First-principles data

| crystal | space group | method | result |
|---|---|---|---|
| Pd4TlSb2As | Imm2 | DFT-r2SCAN | Vzz at the As nucleus -3.75 ×10²¹ V/m²; ηQ(As) 0.02; absolute value of eQV_zz/h at the arsenic nucleus 28.2 MHz; highest As NQR frequency 14.1 MHz |
| Gd3Mg3CuGa2 | P-62m | DFT-r2SCAN | Vzz at the Gd nucleus -10.3 ×10²¹ V/m²; ηQ(Gd) 0.95; absolute value of eQV_zz/h at the gadolinium nucleus 317 MHz; highest Gd NQR frequency 181 MHz; Vzz at the Mg nucleus -0.05 ×10²¹ V/m²; ηQ(Mg) 0.28 |
| Mg4In3Sn | Pmma | DFT-r2SCAN | Vzz at the Sn nucleus -7.33 ×10²¹ V/m²; ηQ(Sn) 0.79 |
| TlPuSn2Cl8 | P-1 | r²SCAN+U | Vzz at the Tl nucleus -7.80 ×10²¹ V/m²; ηQ(Tl) 0.52; Vzz at the Sn nucleus -15.2 ×10²¹ V/m²; ηQ(Sn) 0.26 |
| C4H6N4O | P21/c | r²SCAN+rVV10 | Vzz at the O nucleus 12.1 ×10²¹ V/m²; ηQ(O) 0.91; absolute value of eQV_zz/h at the oxygen nucleus 7.51 MHz; highest O NQR frequency 2.01 MHz |
| LaRhZn2 | Pmmn | DFT-r2SCAN | Vzz at the Zn nucleus 5.20 ×10²¹ V/m²; ηQ(Zn) 0.27; absolute value of eQV_zz/h at the zinc nucleus 15.4 MHz; highest Zn NQR frequency 4.54 MHz |
| TaIrSi | Pnma | DFT-r2SCAN | Vzz at the Ta nucleus -12.3 ×10²¹ V/m²; ηQ(Ta) 0.19; absolute value of eQV_zz/h at the tantalum nucleus 943 MHz; highest Ta NQR frequency 201 MHz; Vzz at the Si nucleus 0.70 ×10²¹ V/m²; ηQ(Si) 0.29 |
| CaPt3P | I4mm | DFT-r2SCAN | Vzz at the Ca nucleus 1.21 ×10²¹ V/m²; ηQ(Ca) 0.00; absolute value of eQV_zz/h at the calcium nucleus 1.20 MHz; highest Ca NQR frequency 0.257 MHz; Vzz at the P nucleus -3.25 ×10²¹ V/m²; ηQ(P) 0.00 |
| HfZr2Al | P4/mmm | DFT-r2SCAN | Vzz at the Hf nucleus -1.79 ×10²¹ V/m²; ηQ(Hf) 0.00; absolute value of eQV_zz/h at the hafnium nucleus 146 MHz; highest Hf NQR frequency 31.3 MHz; Vzz at the Zr nucleus 1.31 ×10²¹ V/m²; ηQ(Zr) 0.00 |
| FrRbSe2 | P-62m | r²SCAN+rVV10 | Vzz at the Fr nucleus -3.79 ×10²¹ V/m²; ηQ(Fr) 0.05; Vzz at the Rb nucleus -0.77 ×10²¹ V/m²; ηQ(Rb) 0.67; absolute value of eQV_zz/h at the rubidium nucleus 2.48 MHz; highest Rb NQR frequency 1.33 MHz |
| La4CeTh3N8 | R-3m | DFT-r2SCAN | Vzz at the Th nucleus 17.0 ×10²¹ V/m²; ηQ(Th) 0.18; absolute value of eQV_zz/h at the thorium nucleus 1276 MHz; highest Th NQR frequency 380 MHz |
| Tl5Nb2Cl12 | C2/m | r²SCAN+rVV10 | Vzz at the Nb nucleus 7.72 ×10²¹ V/m²; ηQ(Nb) 0.46; absolute value of eQV_zz/h at the niobium nucleus 59.7 MHz; highest Nb NQR frequency 9.78 MHz |